{"formula": "InPdSc2", "sg": "P4/mmm, #123", "xc": "r²SCAN", "Drude plasma frequency [eV]": 4.46, "rms electron group velocity at EF [×10⁵ m/s]": 5.16, "bulk resistivity × electron mean free path [×10⁻¹⁶ Ω m²]": 13.7, "minimum plasma frequency [eV]": 4.03, "ωp,max [eV]": 4.66, "ρ × λ (best axis) [×10⁻¹⁶ Ω m²]": 12.7}
{"formula": "Mg4Al3Ru(HPO4)4(PO4)4·8H2O", "sg": "P1, #1", "xc": "r²SCAN", "remark": "the magnetic order is undecided", "largest atom-resolved magnetic moment [μ_B]": 0.60, "Js [T]": 0.02, "energetic preference for ferromagnetism over the lowest-lying alternative ordering [meV per magnetic atom]": 0.0}
{"formula": "In2Ba3Sb4", "sg": "C2/c, #15", "xc": "r2SCAN+SOC", "hole-band spin splitting [meV]": 0.00, "coefficient α of the SOC-induced valence-band spin splitting [eV Å]": 0.00, "CB spin splitting [meV]": 0.00, "conduction-band spin-splitting coefficient α [eV Å]": 0.00}
{"formula": "SrB2C2", "sg": "I4/mcm, #140", "xc": "PET-OMAD-S (machine-learned potential)", "lowest optical-branch frequency at the BZ center (negative for an imaginary mode) [cm⁻¹]": 146.0}